Q: What does PBEsol give for LaIr2B2N in I4/mmm?
A: The lowest optical phonon at the zone centre (negative if imaginary) is 105.1 cm⁻¹.

Q: What does HISS give for VNbO4 in Pmma?
A: The magnetic moment is 0.33 μB/atom.

Q: What does r2SCAN+rVV10 give for C12H12O3SeW in P-1?
A: The electron effective mass is 10.00 m_e.

Task: estimate the r2SCAN+rVV10 shifted to the HSE06 gap result for Na3Ca2PaSe6 in C2/m.
Answer: refractive index at 589 nm (perpendicular to the ab plane) 2.35, refractive index at 589 nm (along b) 2.43 and refractive index at 589 nm (along a) 2.44

Q: What does r2SCAN+rVV10 give for the tetragonal Pt2Si(101)/orthorhombic Mo2C(101) interface?
A: The work of separation is 3.26 J/m², the shortest distance across is 2.03 Å and the contact potential is 0.68 eV.

Q: What does r2SCAN with the coupling to phonons give for ZrZn2In in P4/mmm?
A: The Sommerfeld coefficient γ in r2SCAN, with any correction for spin-orbit coupling is 3.87 mJ/(mol K²).

Q: What does r2SCAN+rVV10 shifted to the HSE06 gap give for RbNa2PuI6 in R3?
A: The refractive index at 589 nm (across c) is 1.84 and the refractive index at 589 nm (along c) is 1.85.

Task: estimate the r2SCAN+U shifted to the HSE06 gap result for MgCrF5 in C2/c.
Answer: refractive index at long wavelengths 1.48, electronic permittivity 2.18, refractive index at 589 nm 1.49, birefringence at long wavelengths 0.031, birefringence at 589 nm 0.032 and Abbe number 69

Experimentally, the interface of CuInS2 with CuInSe2 (chalcopyrite) has a valence band offset of 0.87 eV (in size, XPS).
Q: What does HSE06 give for I-42d CuInSe2(101) on I-42d CuInS2(101), fit 2 (remark: not checked against measurements)?
A: The valence offset (film less substrate) is 0.26 eV and the conduction offset (film less substrate) is -0.19 eV.

Task: estimate the r2SCAN+rVV10 result for CuPd3O8 in C2/m.
Answer: magnetic moment 0.00 μB/atom

Q: What does r2SCAN give for YSc2Al2N5 in I4/mmm?
A: The volume is 11.1 Å³/atom.

Task: estimate the HSE06 + SOC result for Ag3SnP7 in P21/m.
Answer: undoped conductivity over relaxation time (best conducting, 600 K) 0.00027 ×10¹⁸ per Ω m s, undoped conductivity over relaxation time (best conducting, 900 K) 0.017 ×10¹⁸ per Ω m s, undoped conductivity over relaxation time (second, 600 K) 0.00021 ×10¹⁸ per Ω m s, undoped conductivity over relaxation time (second, 900 K) 0.013 ×10¹⁸ per Ω m s, undoped conductivity over relaxation time (third, 600 K) 0.00011 ×10¹⁸ per Ω m s and undoped conductivity over relaxation time (third, 900 K) 0.0078 ×10¹⁸ per Ω m s

Q: What does r2SCAN give for HfTaPt4 in Pmmm (remark: without LO-TO splitting)?
A: The highest zone-center phonon is 179 cm-1.

Q: What does G0W0+BSE give for TlAsF6 in R-3m?
A: The binding energy of the lowest direct exciton is 2.366 eV, the energy of the lowest bright exciton is 7.073 eV and the refractive index at 589 nm with excitons is 1.550.

Q: What does r2SCAN shifted to the HSE06 gap give for TmBi2O4Cl in P4/mmm (remark: 4f levels left out)?
A: The theoretical onset above band gap is 0.47 eV, the onset of direct absorption at 10 per μm is 4.62 eV, the direct absorption at 589 nm is 0.00 per μm and the efficiency of an ideal solar cell 0.5 μm thick by direct absorption is 4.3 %.

Q: What does PBEsol give for Pb2CdSeTe2 in P3m1?
A: The elastic constant C33 is 70.16 GPa, the elastic constant C44 is 25.23 GPa, the Poisson's ratio (Hill average) is 0.332, the longitudinal speed of sound in a polycrystal is 3.087 km/s, the transverse speed of sound in a polycrystal is 1.548 km/s and the elastic Debye temperature is 167.4 K.

Q: What does r2SCAN give for LiIr2H6 in Fm-3m?
A: The density is 8.56 g/cm³, the energy above competing phases is 154 meV/atom, the cohesive energy is 3.35 eV/atom and the states at Fermi level is 0.25 per eV per atom.

Task: estimate the r2SCAN+rVV10 result for MgSn3Cl8 in C222.
Answer: volume 29.8 Å³/atom

Task: estimate the LDA+U result for KRbMnF5 in Pmmm.
Answer: largest spin moment on one atom 3.730 μB and highest zone-centre vibration of the computed cell 592.6 cm⁻¹

Task: estimate the r2SCAN+rVV10 shifted to the HSE06 gap result for TlS3Cl in P-1.
Answer: refractive index at long wavelengths 2.30, electronic permittivity 5.28, refractive index at 589 nm 2.43, birefringence at long wavelengths 0.451, birefringence at 589 nm 0.554 and Abbe number 12

Q: What does r2SCAN+U give for BiNiSbO6 in P4_2nm?
A: The elastic constant (C11) is 215 GPa, the elastic constant (C12) is 147 GPa, the elastic constant (C13) is 126 GPa, the elastic constant (C33) is 371 GPa, the elastic constant (C44) is 81.3 GPa and the elastic constant (C66) is 172 GPa.

Task: estimate the r2SCAN with HSE06 band edges result for V_Mg in cubic MgO2 (in equilibrium with the host's decomposition products) (remark: further charges may be stable).
Answer: formation energy with Fermi level at valence band top (charge +1) 1.95 eV, formation energy with Fermi level at valence band top (charge 0) 3.02 eV, formation energy with Fermi level at valence band top (charge -1) 4.83 eV and formation energy with Fermi level at valence band top (charge -2) 7.30 eV

Q: What does the learned potential PET-MAD, at its own relaxed structure and not DFT's give for Ga7O6 in P2/m?
A: The volume in a learned potential, at its own relaxed structure is 12.92 Å³ per atom, the formation energy in a learned potential, at its own relaxed structures is -1.442 eV per atom and the energy above rivals in a learned potential, at its own relaxed structures is 169 meV per atom.

Q: What does r2SCAN+rVV10 give for glassy Ga15Ge30Se55 (remark: a learned potential made the glass; this method failed its lab check; its conductivities tend to be low)?
A: The Allen-Feldman thermal conductivity (600 K) is 0.204 W/(m K).

Task: estimate the MACE-MPA-0+D3(BJ) (machine-learned potential) result for a free-standing 2D crystal of TiS5 in Cmcm (2 ML).
Answer: cleavage energy 0.37 J/m2

Q: What does r2SCAN give for PdInGa2 in Cmcm?
A: The interband ε2 (0.5 eV) is 53, the interband ε2 (0.75 eV) is 47, the interband ε2 (1 eV) is 59, the interband ε2 (1.25 eV) is 60, the interband ε2 (1.5 eV) is 45 and the interband ε2 (2 eV) is 34.

Task: estimate the PBEsol+U result for Cr2O3 in R-3c (remark: without LO-TO splitting).
Answer: highest zone-center phonon 658 cm-1

Q: What does LDA+U give for PtNi3O6 in R3 (+3% biaxial strain in the (0001) plane)?
A: The largest spin moment on one atom is 1.642 μB.

Q: What does HSE06 give for Ag4In2SnSb in Pm?
A: The volume is 22.2 Å³/atom.

Task: estimate the r2SCAN result for a neutral Si vacancy in ErCoSi2 in Cmcm (site 4c at 0 0.75 0.25, Si-rich).
Answer: formation energy 2.18 eV

Task: estimate the r2SCAN result for YPdAg2 in Cmcm.
Answer: colour CIELAB (L*) 78, colour CIELAB (a*) 1, colour CIELAB (b*) 8 and colour CIELAB (C*) 8

Task: estimate the PET-MAD-S 1.6 (machine-learned potential) result for TiTaRe2Mo4 in R-3m.
Answer: lowest optical phonon at the zone centre (negative if imaginary) 102.2 cm⁻¹